First-principles data

orthorhombic In$_{8}$AsPSb$_{6}$ [Imm2] by PBE => conventional cell volume (32 atoms) 1097 Å³, volume per atom 34.29 Å³
Zr2ZnP [Amm2] by r²SCAN => conventional cell volume (8 atoms) 140.9 Å³